Simulation summary

crystal; space group; functional; computed min. direct gap [eV]; computed Eg^SOC [eV]; computed smallest direct gap including spin–orbit coupling (SOC) [eV]
S3SrTe; P21/m; HSE; 0.97; 0.91; 0.91